Q: What does r²SCAN give for LaRhGe2 (Cmcm)?
A: The superconducting gap Δ is 0.28 meV, the relative variation of the superconducting energy gap Δ is 34 %, the London length λ_L is 54 nm, the superconducting coherence length is 300 nm, the renormalized Sommerfeld coefficient γ_0(1 + λ_ep) is 6.5 mJ/(K² mol of formula units) and the DOS at E_F summed over both spin channels is 0.43 per eV per atom.

Task: estimate the r²SCAN result for ScB4 (P4/mbm).
Answer: superconducting gap Δ 0.022 meV, London length λ_L 69 nm, superconducting coherence length 4100 nm, renormalized Sommerfeld coefficient γ_0(1 + λ_ep) 1.8 mJ/(K² mol of formula units), DOS at E_F summed over both spin channels 0.12 per eV per atom and plasma energy ħω_p 3.3 eV

Task: estimate the r²SCAN result for LaOsSi3 (I4mm).
Answer: superconducting gap Δ 0.30 meV, relative variation of the superconducting energy gap Δ 46 %, London length λ_L 59 nm, superconducting coherence length 250 nm, renormalized Sommerfeld coefficient γ_0(1 + λ_ep) 7.3 mJ/(K² mol of formula units) and DOS at E_F summed over both spin channels 0.41 per eV per atom

Q: What does PBEsol + spin-orbit coupling give for TaPt2 (Cmcm)?
A: The superconducting gap Δ is 0.015 meV, the London length λ_L is 59 nm, the superconducting coherence length is 4900 nm, the renormalized Sommerfeld coefficient γ_0(1 + λ_ep) is 3.6 mJ/(K² mol of formula units), the DOS at E_F summed over both spin channels is 0.37 per eV per atom and the plasma energy ħω_p is 3.9 eV.

Task: estimate the PBEsol + spin-orbit coupling result for Heusler ScPd2Sn (Fm-3m).
Answer: superconducting gap Δ 0.40 meV, relative variation of the superconducting energy gap Δ 76 %, London length λ_L 60 nm, superconducting coherence length 160 nm, renormalized Sommerfeld coefficient γ_0(1 + λ_ep) 7.3 mJ/(K² mol of formula units) and DOS at E_F summed over both spin channels 0.44 per eV per atom

Task: estimate the r²SCAN result for LaRh2Sn2 (P4/nmm).
Answer: superconducting gap Δ 0.15 meV, relative variation of the superconducting energy gap Δ 51 %, London length λ_L 62 nm, superconducting coherence length 400 nm, renormalized Sommerfeld coefficient γ_0(1 + λ_ep) 12 mJ/(K² mol of formula units) and DOS at E_F summed over both spin channels 0.64 per eV per atom

Q: What does r²SCAN give for Ti3CSe (Cmcm)?
A: The superconducting gap Δ is 0.027 meV, the London length λ_L is 93 nm, the superconducting coherence length is 1600 nm, the renormalized Sommerfeld coefficient γ_0(1 + λ_ep) is 6.4 mJ/(K² mol of formula units), the DOS at E_F summed over both spin channels is 0.40 per eV per atom and the plasma energy ħω_p is 2.5 eV.

Task: estimate the r²SCAN result for CaMgAu5 (I-4m2).
Answer: superconducting gap Δ 0.018 meV, London length λ_L 45 nm, superconducting coherence length 6600 nm, renormalized Sommerfeld coefficient γ_0(1 + λ_ep) 7.4 mJ/(K² mol of formula units), DOS at E_F summed over both spin channels 0.32 per eV per atom and plasma energy ħω_p 5.2 eV

Q: What does r²SCAN give for BaZn5 (Cmcm)?
A: The superconducting gap Δ is 0.069 meV, the London length λ_L is 61 nm, the superconducting coherence length is 1200 nm, the renormalized Sommerfeld coefficient γ_0(1 + λ_ep) is 7.4 mJ/(K² mol of formula units), the DOS at E_F summed over both spin channels is 0.36 per eV per atom and the plasma energy ħω_p is 3.9 eV.

Task: estimate the PBEsol + spin-orbit coupling result for Li2AgPb (F-43m).
Answer: superconducting gap Δ 0.067 meV, London length λ_L 42 nm, superconducting coherence length 1900 nm, renormalized Sommerfeld coefficient γ_0(1 + λ_ep) 3.8 mJ/(K² mol of formula units), DOS at E_F summed over both spin channels 0.27 per eV per atom and plasma energy ħω_p 5.7 eV

Task: estimate the PBEsol result for Pd7Se2 (P21/c).
Answer: superconducting gap Δ 0.028 meV, London length λ_L 99 nm, superconducting coherence length 1400 nm, renormalized Sommerfeld coefficient γ_0(1 + λ_ep) 14 mJ/(K² mol of formula units), DOS at E_F summed over both spin channels 0.47 per eV per atom and plasma energy ħω_p 2.4 eV

Q: What does r²SCAN give for LaAlSi2 (P-3m1)?
A: The superconducting gap Δ is 0.043 meV, the London length λ_L is 61 nm, the superconducting coherence length is 2300 nm, the renormalized Sommerfeld coefficient γ_0(1 + λ_ep) is 3.7 mJ/(K² mol of formula units), the DOS at E_F summed over both spin channels is 0.28 per eV per atom and the plasma energy ħω_p is 3.8 eV.

Task: estimate the r²SCAN result for Ti6O (P-31m).
Answer: superconducting gap Δ 0.067 meV, London length λ_L 89 nm, superconducting coherence length 570 nm, renormalized Sommerfeld coefficient γ_0(1 + λ_ep) 14 mJ/(K² mol of formula units), DOS at E_F summed over both spin channels 0.61 per eV per atom and plasma energy ħω_p 2.6 eV

Q: What does PBEsol + spin-orbit coupling give for Ta2Te3 (C2/m)?
A: The superconducting gap Δ is 0.048 meV, the London length λ_L is 140 nm, the superconducting coherence length is 780 nm, the renormalized Sommerfeld coefficient γ_0(1 + λ_ep) is 6.9 mJ/(K² mol of formula units), the DOS at E_F summed over both spin channels is 0.41 per eV per atom and the plasma energy ħω_p is 1.7 eV.

Q: What does r²SCAN give for Zr3S (Cmcm)?
A: The superconducting gap Δ is 0.057 meV, the London length λ_L is 90 nm, the superconducting coherence length is 830 nm, the renormalized Sommerfeld coefficient γ_0(1 + λ_ep) is 6.6 mJ/(K² mol of formula units), the DOS at E_F summed over both spin channels is 0.49 per eV per atom and the plasma energy ħω_p is 2.6 eV.

Q: What does r²SCAN give for CaZn (Cmcm)?
A: The superconducting gap Δ is 0.035 meV, the London length λ_L is 45 nm, the superconducting coherence length is 2500 nm, the renormalized Sommerfeld coefficient γ_0(1 + λ_ep) is 5.1 mJ/(K² mol of formula units), the DOS at E_F summed over both spin channels is 0.77 per eV per atom and the plasma energy ħω_p is 5.1 eV.